First-principles data

cubic cesium bismuth protactinium oxide Cs4BiPa3O12 (Im-3m, No. 229) | r2SCAN | electron DOS mass mde: 0.56 m_0 | Nc at 300 K: 1e+19 cm^-3 | energy separation to the next conduction band: 2.02 eV | hole effective mass: 2.0 m_0 | effective hole mass for density of states calculations: 5.3 m_0 | effective valence band density of states (300 K): 3.1e+20 cm^-3
trigonal lanthanum yttrium nickel germanide LaYNi2Ge2 (P-3m1, No. 164) | r2SCAN | modulus of the germanium nuclear quadrupole coupling e²Qq/h: 16.5 MHz | highest pure quadrupole resonance frequency of germanium: 2.74 MHz